Computed values

Be₂Co₂Ce (space group I4/mmm, No. 139) by PBE => conventional cell volume 131.6 Å³, number of atoms in the cell 10
CsClF₄ (space group I4/mcm, No. 140) by r²SCAN => conventional cell volume 517.0 Å³, number of formula units Z 4
rock-salt stannous selenide by PBEsol => volume of the conventional unit cell 209.7 Å³, number of formula units Z 4
In₃O₄ (space group P2₁/c, No. 14) by r²SCAN => cell volume 947.8 Å³, number of formula units Z 10
Al3AsSb2 (space group P63mc) by r²SCAN => cell volume V (Z = 2) 326.5 Å³
TaNbC (space group P3m1) by r²SCAN => volume of the conventional unit cell (3 atoms) 41.88 Å³, volume per atom 13.96 Å³
TiZr₃O₈ (space group P-43m, No. 215) by MACE-MPA-0 (machine-learned potential) => volume of the unit cell 136.1 Å³, number of formula units Z 1
Zn₄CdO₅ (space group I4/mmm, No. 139) by PBEsol => unit cell volume 209.2 Å³, number of formula units Z 2